First-principles data

## cesium lead chloride (CsPbCl3) in C2/c
r²SCAN+rVV10 results
unit-cell volume (Z = 8): 1429 Å³
volume per atom: 35.73 Å³

## Ag4P2O7 in Cm
r2SCAN meta-GGA results
unit cell volume (Z = 2): 386.6 Å³
volume per atom: 14.87 Å³

## Na6Si2Se7 in C2/c
r²SCAN+rVV10 results
cell volume (Z = 4): 1509 Å³

## BaBeCl4 in I4_1/a
r2SCAN meta-GGA results
volume of the conventional unit cell (24 atoms): 615.4 Å³